First-principles data

r²SCAN+rVV10 predicts that monoclinic CuFrCl₄ (C2/c, #15) has an n-type DOS effective mass of 6.9 m_e, an effective DOS N_c (T = 300 K) of 4.5e+20 per cm³, an energy offset of the second conduction band from the first of 0.30 eV, a hole effective mass m_h* of 12 m_e, a DOS effective mass m*_DOS (holes) of 12 m_e and a valence-band effective DOS at room temperature of 1.1e+21 per cm³.
r²SCAN predicts that hexagonal InScK₂O₄ (P6̄m2, #187) (biaxially strained by +2% in the (0001) plane) has an electron band mass of 0.50 m_e.
r²SCAN predicts that orthorhombic CuRhLaCa (Amm2, #38) has a lowest zone-centre optic mode frequency (negative when imaginary) of 71.51 cm⁻¹.
r²SCAN gives the crystalline Nb₃Ni–a-ZrO₂ interface, with 7 O/nm² at the interface (remark: a learned potential made the glass) a Φ_m,vac (separated metal slab) of 4.069 eV and an unrelaxed W_sep of 2.825 J m⁻².
r²SCAN+U+rVV10 predicts that trigonal Cr₂CaK₃Cl₉ (P3̄m1, #164) has a cell volume per atom of 25.7 Å3/atom.
HSE06 predicts that cubic OsMn₄Ta (F4̄3m, #216) has a lowest zone-centre optic mode frequency (negative when imaginary) of 136.5 cm⁻¹.
r²SCAN predicts that orthorhombic Cr₂HfCP (Cmcm, #63) has a mean combined spin moment of each Cr atom and the polarization it induces of 1.1 μ_B.
r²SCAN + spin-orbit coupling predicts that n-type conduction in monoclinic CuBiSrOSe₂ (P2₁/m, #11) (remark: The undoped crystal's own electrons and holes change the coefficient by 10 μV/K or more up to 10¹⁹ per cm³ at 900 K, and the second set's often at heavier doping and lower temperature too. Those values hang on the gap, and on giving electrons and holes the same relaxation time. r2SCAN usually makes a gap too narrow. HSE06 gives these bands a gap of 1.40 eV) has a peak thermoelectric power factor per relaxation time at room temperature of 10 ×10¹⁰ W/(m K² s), a peak thermoelectric power factor per relaxation time at 600 K of 16 ×10¹⁰ W/(m K² s) and a peak thermoelectric power factor per relaxation time at 900 K of 19 ×10¹⁰ W/(m K² s).
r²SCAN predicts that triclinic Hf₂Ag₃F₁₄ (P1̄, #2) has a square root of the per-axis mean-square displacement (MSD) of Ag at 298 K of 0.113 Å, a square root of the per-axis mean-square displacement (MSD) of Hf at 298 K of 0.100 Å and a square root of the per-axis mean-square displacement (MSD) of F at 298 K of 0.165 Å.
r²SCAN+rVV10 gives triclinic C₂₀H₂₂Br₂I₂N₈O₄S₂ (P1̄, #2) a shortest H–N distance of 1.04 Å, a shortest C–H distance of 1.08 Å, a shortest C–N distance of 1.33 Å, a nearest-neighbour C–C distance of 1.37 Å, a shortest O–S distance of 1.45 Å and a shortest H–Br distance of 2.25 Å.
r²SCAN gives tetragonal GaAg₂LaGe (P4/nmm, #129) a cell volume per atom of 21.1 Å3/atom.
r²SCAN predicts that MgSiO₃ post-perovskite (Cmcm, #63) has a calculated VBM–CBM gap of 6.02 eV. Experiment gives MgSiO3 (enstatite, Pbca) a band gap of 8.8 eV (300 K, normal-incidence specular reflectance).
r²SCAN + spin-orbit coupling gives monoclinic HfMnF₆ (C2/m, #12) a total spin magnetisation (μ₀M_spin) of 0.53 T.
PBEsol+DMFT predicts that monoclinic Ni₅Pd₂Co₃ (Cm, #8) has a maximum PM-phase persistent d-shell moment of 1.410 μ_B and a maximum equal-time d-shell moment of 1.820 μ_B.
r²SCAN predicts that monoclinic HfHgAg₂STe₃ (Cm, #8) has an electron band mass of 0.35 m_e.
r²SCAN predicts that orthorhombic InCuSeS (I2₁2₁2₁, #24) has a Cu rms displacement from equilibrium along a, ⟨u_a²⟩^(1/2), at 298 K of 0.134 Å, a root-mean-square displacement of copper atoms along b at 298 K of 0.137 Å, an rms displacement of Cu along c at 298 K of 0.131 Å, an In rms displacement from equilibrium along a, ⟨u_a²⟩^(1/2), at 298 K of 0.108 Å, a root-mean-square displacement of indium atoms along b at 298 K of 0.107 Å and an rms displacement of In along c at 298 K of 0.106 Å.